{"compound": "ScHf2ZrN", "space_group": "Cmcm", "method": "DFT (PBE)", "unit cell volume (20 atoms) [Å³]": 377.1}
{"compound": "Cs2SrU2S7", "space_group": "I4/mmm, No. 139", "method": "r2SCAN+rVV10", "unit cell volume (24 atoms) [Å³]": 737.3}
{"compound": "Al2O3", "space_group": "Fdd2, No. 43", "method": "DFT (PBE)", "unit cell volume [Å³]": 344.3, "number of atoms in the cell": 40}
{"compound": "monoclinic Ga2Se3", "method": "PET-MAD-S 1.6 (machine-learned potential)", "unit cell volume [Å³]": 507.3, "number of formula units Z": 4}